First-principles data

Calculations on holes in Dion–Jacobson RbNdTa₂O₇ (P4/mmm) with r2SCAN + spin-orbit coupling yield a Seebeck coefficient at 900 K (doping 1e+18 per cm³) of 827 μV/K, a Seebeck coefficient at 900 K (doping 1e+19 per cm³) of 629 μV/K, a Seebeck coefficient at 900 K (doping 1e+20 per cm³) of 431 μV/K and a Seebeck coefficient at 900 K (doping 1e+21 per cm³) of 237 μV/K.
Calculations on holes in As₂Te₃O₁₁ (P1̄) with HSE06 + spin-orbit coupling yield a Seebeck coefficient at 900 K (doping 1e+18 per cm³) of 772 μV/K, a Seebeck coefficient at 900 K (doping 1e+19 per cm³) of 574 μV/K, a Seebeck coefficient at 900 K (doping 1e+20 per cm³) of 376 μV/K and a Seebeck coefficient at 900 K (doping 1e+21 per cm³) of 183 μV/K.
With r2SCAN + spin-orbit coupling, we obtain for holes in FeOCl-type titanium nitride iodide (remark: The undoped crystal's own electrons and holes change the coefficient by 10 μV/K or more up to 10¹⁹ per cm³ at 300 K, up to 10²⁰ at 600 K and up to 10²⁰ at 900 K, and the second set's often at heavier doping and lower temperature too. Those values, of which some even have their sign reversed, hang on the gap, and on giving electrons and holes the same relaxation time. r2SCAN usually makes a gap too narrow. HSE06 gives these bands a gap of 0.47 eV) a Seebeck coefficient at 900 K (doping 1e+18 per cm³) of 26 μV/K, a Seebeck coefficient at 900 K (doping 1e+19 per cm³) of 43 μV/K, a Seebeck coefficient at 900 K (doping 1e+20 per cm³) of 163 μV/K and a Seebeck coefficient at 900 K (doping 1e+21 per cm³) of 151 μV/K.
With r2SCAN + spin-orbit coupling, we obtain for holes in Cd2TeS (I-42d) a Seebeck coefficient at 900 K (doping 1e+18 per cm³) of 667 μV/K, a Seebeck coefficient at 900 K (doping 1e+19 per cm³) of 477 μV/K, a Seebeck coefficient at 900 K (doping 1e+20 per cm³) of 287 μV/K and a Seebeck coefficient at 900 K (doping 1e+21 per cm³) of 127 μV/K.
With r2SCAN + spin-orbit coupling, we obtain for free carriers (electrons) in calcium orthostannate (Ca₂SnO₄) (Cmce) a Seebeck coefficient at 900 K (doping 1e+18 per cm³) of -532 μV/K, a Seebeck coefficient at 900 K (doping 1e+19 per cm³) of -336 μV/K and a Seebeck coefficient at 900 K (doping 1e+20 per cm³) of -155 μV/K.
Calculations on holes in PrAgSn (P6₃mc) with r2SCAN + spin-orbit coupling (remark: The undoped crystal's own electrons and holes change the coefficient by 10 μV/K or more up to 10²⁰ per cm³ at 300 K, up to 10²⁰ at 600 K and up to 10²⁰ at 900 K, and the second set's often at heavier doping and lower temperature too. Those values, of which some even have their sign reversed, hang on the overlap, and on giving electrons and holes the same relaxation time. r2SCAN can close a real gap. In the DFT code and without spin-orbit coupling, HSE06 gives these bands no gap) yield a Seebeck coefficient at 900 K (doping 1e+18 per cm³) of -31 μV/K, a Seebeck coefficient at 900 K (doping 1e+19 per cm³) of -31 μV/K, a Seebeck coefficient at 900 K (doping 1e+20 per cm³) of -25 μV/K and a Seebeck coefficient at 900 K (doping 1e+21 per cm³) of 44 μV/K.
With r2SCAN + spin-orbit coupling, we obtain for holes in Ba₂InSbSe₅ (Cmc2₁) (remark: The undoped crystal's own electrons and holes change the coefficient by 10 μV/K or more up to 10¹⁸ per cm³ at 900 K, and the second set's often at heavier doping and lower temperature too. Those values hang on the gap, and on giving electrons and holes the same relaxation time. r2SCAN usually makes a gap too narrow. HSE06 gives these bands a gap of 1.45 eV) a Seebeck coefficient at 900 K (doping 1e+18 per cm³) of 640 μV/K, a Seebeck coefficient at 900 K (doping 1e+19 per cm³) of 460 μV/K, a Seebeck coefficient at 900 K (doping 1e+20 per cm³) of 264 μV/K and a Seebeck coefficient at 900 K (doping 1e+21 per cm³) of 78 μV/K.
Calculations on holes in TlBS₃ (P2₁/c) with r2SCAN + spin-orbit coupling yield a Seebeck coefficient at 900 K (doping 1e+18 per cm³) of 707 μV/K, a Seebeck coefficient at 900 K (doping 1e+19 per cm³) of 509 μV/K, a Seebeck coefficient at 900 K (doping 1e+20 per cm³) of 313 μV/K and a Seebeck coefficient at 900 K (doping 1e+21 per cm³) of 135 μV/K.
Calculations on holes in Cs3AlGe2O7 (C2/c) with r2SCAN + spin-orbit coupling (remark: The holes are so heavy that they may hop rather than move in bands, which the calculation assumes) yield a Seebeck coefficient at 900 K (doping 1e+18 per cm³) of 851 μV/K, a Seebeck coefficient at 900 K (doping 1e+19 per cm³) of 653 μV/K, a Seebeck coefficient at 900 K (doping 1e+20 per cm³) of 455 μV/K and a Seebeck coefficient at 900 K (doping 1e+21 per cm³) of 256 μV/K.
With r2SCAN + spin-orbit coupling, we obtain for holes in Zr₃GeO₈ (I4̄2m) a Seebeck coefficient at 900 K (doping 1e+18 per cm³) of 855 μV/K, a Seebeck coefficient at 900 K (doping 1e+19 per cm³) of 657 μV/K, a Seebeck coefficient at 900 K (doping 1e+20 per cm³) of 459 μV/K and a Seebeck coefficient at 900 K (doping 1e+21 per cm³) of 262 μV/K.
With HSE06 + spin-orbit coupling, we obtain for electrons in S (P3221) a Seebeck coefficient at 900 K (doping 1e+18 per cm³) of -714 μV/K, a Seebeck coefficient at 900 K (doping 1e+19 per cm³) of -516 μV/K, a Seebeck coefficient at 900 K (doping 1e+20 per cm³) of -319 μV/K and a Seebeck coefficient at 900 K (doping 1e+21 per cm³) of -132 μV/K.
With r2SCAN + spin-orbit coupling, we obtain for holes in KAuSe₂ (P4/mbm) (remark: The undoped crystal's own electrons and holes change the coefficient by 10 μV/K or more up to 10¹⁹ per cm³ at 900 K, and the second set's often at heavier doping and lower temperature too. Those values, of which some even have their sign reversed, hang on the gap, and on giving electrons and holes the same relaxation time. r2SCAN usually makes a gap too narrow. HSE06 gives these bands a gap of 1.60 eV) a Seebeck coefficient at 900 K (doping 1e+18 per cm³) of -35 μV/K, a Seebeck coefficient at 900 K (doping 1e+19 per cm³) of 501 μV/K, a Seebeck coefficient at 900 K (doping 1e+20 per cm³) of 350 μV/K and a Seebeck coefficient at 900 K (doping 1e+21 per cm³) of 174 μV/K.
Calculations on holes in Mg₅CdO₆ (C2/m) with HSE06 + spin-orbit coupling yield a Seebeck coefficient at 900 K (doping 1e+18 per cm³) of 734 μV/K, a Seebeck coefficient at 900 K (doping 1e+19 per cm³) of 536 μV/K, a Seebeck coefficient at 900 K (doping 1e+20 per cm³) of 342 μV/K and a Seebeck coefficient at 900 K (doping 1e+21 per cm³) of 172 μV/K.
With HSE06 + spin-orbit coupling, we obtain for free carriers (electrons) in Ag₂ZrTeO₆ (R3̄) a Seebeck coefficient at 900 K (doping 1e+18 per cm³) of -617 μV/K, a Seebeck coefficient at 900 K (doping 1e+19 per cm³) of -421 μV/K, a Seebeck coefficient at 900 K (doping 1e+20 per cm³) of -245 μV/K and a Seebeck coefficient at 900 K (doping 1e+21 per cm³) of -103 μV/K.
Calculations on free carriers (electrons) in vacancy-ordered double perovskite cesium hexachlorotitanate with r2SCAN + spin-orbit coupling yield a Seebeck coefficient at 900 K (doping 1e+18 per cm³) of -831 μV/K, a Seebeck coefficient at 900 K (doping 1e+19 per cm³) of -633 μV/K, a Seebeck coefficient at 900 K (doping 1e+20 per cm³) of -434 μV/K and a Seebeck coefficient at 900 K (doping 1e+21 per cm³) of -235 μV/K.
Calculations on holes in PdGeO4 (C2/m) with HSE06 + spin-orbit coupling yield a Seebeck coefficient at 900 K (doping 1e+18 per cm³) of 843 μV/K, a Seebeck coefficient at 900 K (doping 1e+19 per cm³) of 645 μV/K, a Seebeck coefficient at 900 K (doping 1e+20 per cm³) of 447 μV/K and a Seebeck coefficient at 900 K (doping 1e+21 per cm³) of 254 μV/K.